## Rh$_3$Ga (Pmmn)
r²SCAN results
energy above hull: 54 meV/atom
cohesive energy: 5.10 eV/atom
states at Fermi level: 0.80 per eV per atom
unenhanced Sommerfeld coefficient: 7.52 mJ/(mol K²)
density: 11.4 g/cm³

## VMnNi$_2$ (P4/mmm)
r²SCAN results
energy above hull: 0.0 meV/atom
cohesive energy: 4.55 eV/atom
states at Fermi level: 0.38 per eV per atom
unenhanced Sommerfeld coefficient: 3.56 mJ/(mol K²)
density: 7.93 g/cm³

## Y$_2$Ni$_3$ (Fdd2)
r²SCAN results
energy above hull: 32 meV/atom
cohesive energy: 4.78 eV/atom
states at Fermi level: 0.65 per eV per atom
unenhanced Sommerfeld coefficient: 7.65 mJ/(mol K²)
density: 6.77 g/cm³

## La$_5$CoSi$_2$ (Pbam)
r²SCAN results
energy above hull: 0.0 meV/atom
cohesive energy: 4.69 eV/atom
states at Fermi level: 0.70 per eV per atom
unenhanced Sommerfeld coefficient: 13.28 mJ/(mol K²)
density: 5.98 g/cm³

## La$_3$PSe$_2$ (P$\bar{3}$m1)
r2SCAN+rVV10 results
energy above hull: 15 meV/atom
cohesive energy: 5.78 eV/atom
states at Fermi level: 0.44 per eV per atom
unenhanced Sommerfeld coefficient: 6.18 mJ/(mol K²)
density: 6.00 g/cm³

## Y$_3$RhIr$_2$In$_2$Sn (Amm2)
r²SCAN results
energy above hull: 3 meV/atom
cohesive energy: 5.31 eV/atom
states at Fermi level: 0.64 per eV per atom
unenhanced Sommerfeld coefficient: 13.68 mJ/(mol K²)
density: 9.64 g/cm³
formation energy with spin-orbit coupling: -0.849 eV/atom

## Ti3Se5 (P-1)
r²SCAN results
energy above hull: 6 meV/atom
cohesive energy: 4.67 eV/atom
states at Fermi level: 0.46 per eV per atom
unenhanced Sommerfeld coefficient: 8.72 mJ/(mol K²)
density: 5.26 g/cm³

## NaAcCu$_2$Sb$_2$ (P$\bar{3}$m1)
r2SCAN+rVV10 results
energy above hull: 26 meV/atom
cohesive energy: 3.76 eV/atom
states at Fermi level: 0.10 per eV per atom
unenhanced Sommerfeld coefficient: 1.44 mJ/(mol K²)
density: 7.04 g/cm³
formation energy with spin-orbit coupling: -0.623 eV/atom

## HoAg2In (Fm-3m)
r²SCAN results
energy above hull: 0.0 meV/atom
states at Fermi level: 0.33 per eV per atom
unenhanced Sommerfeld coefficient: 3.08 mJ/(mol K²)
density: 9.97 g/cm³

## TiTa$_2$V$_2$B$_6$ (Cmmm)
r²SCAN results
energy above hull: 31 meV/atom
cohesive energy: 7.03 eV/atom
states at Fermi level: 0.20 per eV per atom
unenhanced Sommerfeld coefficient: 5.2 mJ/(mol K²)
density: 8.96 g/cm³
formation energy with spin-orbit coupling: -0.929 eV/atom

## YCuAs$_2$ (P4/nmm)
r²SCAN results
energy above hull: 0.0 meV/atom
cohesive energy: 4.37 eV/atom
states at Fermi level: 0.21 per eV per atom
unenhanced Sommerfeld coefficient: 1.96 mJ/(mol K²)
density: 6.70 g/cm³

## Hf2Ru3In (P4/mmm)
r²SCAN results
energy above hull: 16 meV/atom
cohesive energy: 6.31 eV/atom
states at Fermi level: 0.35 per eV per atom
unenhanced Sommerfeld coefficient: 4.98 mJ/(mol K²)
density: 12.85 g/cm³
formation energy with spin-orbit coupling: -0.645 eV/atom

## Ac$_3$NiAl$_2$O$_9$ (P$\bar{3}$m1)
r2SCAN+U results
energy above hull: 30 meV/atom
states at Fermi level: 0.12 per eV per atom
unenhanced Sommerfeld coefficient: 4.2 mJ/(mol K²)
density: 8.87 g/cm³
formation energy with spin-orbit coupling: -3.250 eV/atom

## Ba$_3$Sr$_2$Au$_4$Zn$_2$ (P$\bar{3}$m1)
r2SCAN+rVV10 results
energy above hull: 61 meV/atom
cohesive energy: 3.22 eV/atom
states at Fermi level: 0.67 per eV per atom
unenhanced Sommerfeld coefficient: 17.3 mJ/(mol K²)
density: 6.98 g/cm³
formation energy with spin-orbit coupling: -0.569 eV/atom

## AuCo3N (Pm-3m, cubic)
r²SCAN results
energy above hull: 23 meV/atom
cohesive energy: 4.46 eV/atom
states at Fermi level: 0.36 per eV per atom
unenhanced Sommerfeld coefficient: 4.25 mJ/(mol K²)
density: 11.51 g/cm³
formation energy with spin-orbit coupling: 0.014 eV/atom

## Pd$_8$Si$_2$Te (C2/m)
r²SCAN results
energy above hull: 16 meV/atom
cohesive energy: 4.56 eV/atom
states at Fermi level: 0.33 per eV per atom
unenhanced Sommerfeld coefficient: 8.6 mJ/(mol K²)
density: 10.09 g/cm³
formation energy with spin-orbit coupling: -0.513 eV/atom